DFT results

Compound & Symmetry & Theory & Remark & Result \\
\hline
CaCo2Cu2 & I4/mmm & DFT-r2SCAN & - & total spin moment 3.47 μB/formula unit \\
LuDyFe4 & F-43m & DFT-PBE & another spin order may be lower & magnetic moment 0.69 μB/formula unit \\
Hf2Mn3Ir & P63/mmc & DFT-r2SCAN & the magnetic order is undecided & total spin moment 0.00 μB per formula unit \\
Li3AlCrO5 & Pna21 & r2SCAN+U & the magnetic order is undecided & total magnetic moment 2.0 μB per formula unit \\
NaLi2ScBr6 & C2 & r2SCAN+rVV10 & - & M_tot 0.00 μB per formula unit \\
Zn3MnSe4 & P-43m & DFT-r2SCAN & - & magnetic moment per formula unit 0.00 μB \\
CaMgCo2N2 & P-4m2 & DFT-r2SCAN & - & magnetic moment 0.00 μB per formula unit \\
Ti8O13 & P-1 & DFT-r2SCAN & - & net magnetisation per formula unit 0.00 Bohr magnetons \\
TaO(PO4) & Cc & DFT-r2SCAN & - & total magnetic moment per formula unit 0.00 μB \\
Fe2Si & P-3m1 & DFT (LDA) & other calculations of this phase find no net moment & net moment per formula unit 1.89 μB \\
CaGaO(BO3) & Ccc2 & DFT-r2SCAN & - & net magnetic moment 0.00 μB/formula unit \\
cubic perovskite SrFeO3 & Pm-3m & r2SCAN+SOC & - & net moment per formula unit 3.91 μB \\
YBiO2(TeO3) & Cm & r2SCANh & - & net moment 0.00 μB/formula unit \\
CsPd4Te2 & Cmmm & DFT-r2SCAN & - & M_tot 0.00 μB per formula unit \\
KBr2Cl6 & C2/c & r2SCAN+rVV10 & - & magnetic moment per formula unit 1.00 μB \\
Pb2PuCl8 & C2/m & r2SCAN+rVV10 & - & total magnetic moment 4.00 μB/formula unit \\
MnBAsO & Pmc21 & HSE12 & - & total magnetic moment 0.25 μB/formula unit \\
TaNbIr8 & Amm2 & DFT-r2SCAN & - & net magnetic moment 0.00 μB per formula unit \\
Hf2FeCoAs2 & P-4m2 & DFT-PBE & - & total magnetic moment 0.95 μB/formula unit \\
Ag2MgGeS4 & Pc & DFT-r2SCAN & - & net moment 0.00 μB/formula unit \\
CaLuHf2N4 & Imma & DFT-r2SCAN & - & magnetic moment per formula unit 0.00 μB \\
NaFe2SbO4(SO4)2 & P-1 & r2SCAN+rVV10 & - & total magnetic moment 0.00 μB per formula unit \\
cotunnite-type CaH2 & Pnma & DFT-r2SCAN & - & total magnetic moment 0.00 μB/formula unit \\
Zn2WO4(SeO3) & P21 & DFT-HSE06 & - & magnetic moment per formula unit 0.00 μB \\